r²SCAN+rVV10 run on LiZn2AlS4 (Pc) finished: magnetic moment per formula unit = 0.00 μB
BEEF-vdW run on intermetallic MnFe6Pt (#25) (remark: another spin order may be lower) finished: total spin moment per formula unit = 18.93 μB
DFT-HSE06 run on manganese ditelluride (#205) (remark: other calculations of this phase find no net moment) finished: total magnetic moment = 3.42 μB/formula unit
DFT-r2SCAN run on intermetallic Cs4LiInSn3 (#9) finished: net moment = 0.00 μB/formula unit
DFT-r2SCAN run on RaHgF5 (radium mercury fluoride) (#71) finished: total spin moment = 0.00 μB per formula unit
DFT-r2SCAN run on trigermanium tetranitride (#65) finished: magnetic moment = 0.00 μB per formula unit
DFT-r2SCAN run on Ru2Co3Ni2 (R3m) (remark: another spin order may be lower) finished: magnetic moment = 8.15 μB/formula unit
WC run on Fe3NiB4 (iron nickel boride) (#6) (remark: another spin order may be lower) finished: magnetic moment per formula unit = 2.47 μB
r²SCAN+U run on spinel ZnFe2O4 (Fd-3m) finished: magnetic moment = 0.00 μB/formula unit
DFT-r2SCAN run on tetragonal TlSe (I4/mcm) finished: total spin moment per formula unit = 0.00 μB
r²SCAN+rVV10 run on MgMnPN3 (Cc) finished: net moment m per formula unit = 0.00 μB
PBE+U run on La3SnVO8 (lanthanum tin vanadium oxide) (#63) finished: magnetic moment per formula unit = 0.00 μB
r²SCAN+U run on Pt2TiO6 (platinum titanium oxide) (#62) finished: total magnetic moment = 0.00 μB/formula unit
DFT-r2SCAN run on intermetallic HfZr2Co (#63) finished: total magnetic moment per formula unit = 0.00 μB
DFT-r2SCAN run on PdHf4Zr3O16 (palladium hafnium zirconium oxide) (#1) finished: total magnetic moment per formula unit = 0.00 μB
r²SCAN+U+rVV10 run on Sr4FeO5 (strontium iron oxide) (#47) finished: magnetic moment = 0.00 μB per formula unit
DFT-r2SCAN run on NdPbGe (Cmcm) (remark: 4f moments left out) finished: total spin moment = 0.00 μB per formula unit
DFT-r2SCAN run on Y3Ni2Si3 (Cmcm) finished: magnetic moment = 0.00 μB/formula unit
r²SCAN+rVV10 run on Cs7Pb7O12B (#146) finished: net moment m per formula unit = 0.00 μB
HSE06+D3 run on In2BaSiSe6 (#97) finished: magnetic moment = 0.00 μB per formula unit
DFT-r2SCAN run on intermetallic NbZn2Ga (#63) finished: magnetic moment per formula unit = 0.00 μB
DFT-r2SCAN run on TiGeSb (Pnma) finished: net moment per formula unit = 0.00 μB
DFT-r2SCAN run on Fe5Ga3 (Cmmm) finished: net magnetic moment = 13.05 μB/formula unit
DFT-r2SCAN run on Th2BiTe (Fm-3m) finished: magnetic moment per formula unit = 0.00 μB